Simulation summary

Q: What does DFT (PBEsol) give for Ir4NiPt3Rh6 in P1, No. 1?
A: The cell volume V is 193.0 Å³ and the number of formula units Z is 1.

Task: estimate the r2SCAN meta-GGA result for Al3Ir2La in C2/m, No. 12.
Answer: cell volume V (36 atoms) 664.6 Å³

Task: estimate the r2SCAN meta-GGA result for chondrodite (F2Mg5O8Si2).
Answer: cell volume V 355.3 Å³ and number of atoms in the cell 34

Task: estimate the r2SCAN meta-GGA result for La2FeC4 in Ibam.
Answer: cell volume V (Z = 4) 427.3 Å³

Task: estimate the r2SCAN+D4 result for BaCaOS in P63mc, No. 186.
Answer: cell volume V (Z = 2) 206.0 Å³

Task: estimate the DFT (PBE) result for CoCuAl2 in P4/mmm.
Answer: cell volume V 49.99 Å³ and number of atoms in the cell 4

Q: What does DFT (PBEsol) give for BrCl5KNa2Y in P1, No. 1?
A: The cell volume V (Z = 1) is 283.7 Å³.

Q: What does PET-OMat-S (machine-learned potential) give for Co2Mo3Pt2Ta in Fmm2, No. 42?
A: The cell volume V is 464.2 Å³ and the number of atoms in the cell is 32.

Q: What does r2SCAN meta-GGA give for BC2V6 in R-3, No. 148?
A: The cell volume V (hexagonal axes, 27 atoms) is 296.6 Å³.

Q: What does r2SCAN meta-GGA give for NiPd2Sn4 in Cm, No. 8?
A: The cell volume V (14 atoms) is 275.9 Å³.

Task: estimate the r2SCAN meta-GGA result for N4Sc5 in R-3m, No. 166.
Answer: cell volume V (hexagonal axes, Z = 3) 349.1 Å³

Task: estimate the r2SCAN meta-GGA result for MgPt4Sn7 in P-43m.
Answer: cell volume V (Z = 1) 265.0 Å³

Task: estimate the r2SCAN+rVV10 result for BrCl5Cs2Ir in I4mm, No. 107.
Answer: cell volume V 529.4 Å³, number of formula units Z 2 and volume per atom 29.41 Å³

Q: What does r2SCAN meta-GGA give for InO4Ru in P21/c, No. 14?
A: The cell volume V (12 atoms) is 140.6 Å³.

Task: estimate the HSE06 hybrid DFT result for YScO2 in R-3m.
Answer: cell volume V (hexagonal axes) 199.7 Å³ and number of atoms in the cell 12

Task: estimate the DFT-LDA result for rock salt ClRb.
Answer: cell volume V (8 atoms) 260.3 Å³ and volume per atom 32.54 Å³

Task: estimate the DFT (PBEsol) result for CdIn4O8Zn in F-43m, No. 216.
Answer: cell volume V 758.5 Å³, number of formula units Z 4 and volume per atom 13.55 Å³

Q: What does r2SCAN+U give for RaMoO4 in P21/c?
A: The cell volume V is 769.0 Å³ and the number of formula units Z is 8.

Task: estimate the HSE06 hybrid DFT result for GaSc3 in I4/mmm, No. 139.
Answer: cell volume V 171.9 Å³ and number of atoms in the cell 8

Q: What does rev-vdW-DF2 give for FePS4 in C2/m?
A: The cell volume V is 205.5 Å³ and the number of formula units Z is 2.

Q: What does r2SCAN+rVV10 give for MnNRb in P4/nmm, No. 129?
A: The cell volume V is 137.6 Å³ and the number of formula units Z is 2.

Q: What does DFT (PBEsol) give for delafossite CuInO2?
A: The cell volume V (hexagonal axes) is 164.2 Å³, the number of formula units Z is 3 and the volume per atom is 13.69 Å³.

Q: What does r2SCAN+rVV10 give for O9Rb2Si4 in P63/m, No. 176?
A: The cell volume V is 371.7 Å³ and the number of formula units Z is 2.

Task: estimate the r2SCAN+SOC result for LaPt in Fm-3m.
Answer: cell volume V (8 atoms) 216.0 Å³

Q: What does LAK give for In2O3 in P-3m1, No. 164?
A: The cell volume V is 63.93 Å³ and the number of atoms in the cell is 5.

Q: What does SevenNet-0 (machine-learned potential) give for Hf2TiV3In2C2 in Fmmm?
A: The cell volume V (Z = 4) is 610.1 Å³.

Task: estimate the r2SCAN meta-GGA result for C8Hf2Sc6W in Cm, No. 8.
Answer: cell volume V (34 atoms) 452.9 Å³

Q: What does HSE06+D3(BJ) give for Br6K2Th in P-31m, No. 162?
A: The cell volume V (9 atoms) is 339.3 Å³ and the volume per atom is 37.70 Å³.

Task: estimate the r2SCAN meta-GGA result for Co2InMg2 in Immm, No. 71.
Answer: cell volume V (Z = 2) 169.1 Å³

Q: What does PET-OMat-S (machine-learned potential) give for YAlN2 in Pna21?
A: The cell volume V is 222.6 Å³, the number of formula units Z is 4 and the volume per atom is 13.91 Å³.

Task: estimate the r2SCAN meta-GGA result for AgP2 in P21/c, No. 14.
Answer: cell volume V 227.4 Å³ and number of atoms in the cell 12

Task: estimate the r2SCAN meta-GGA result for La2MnPt9 in P4/mmm, No. 123.
Answer: cell volume V (12 atoms) 210.4 Å³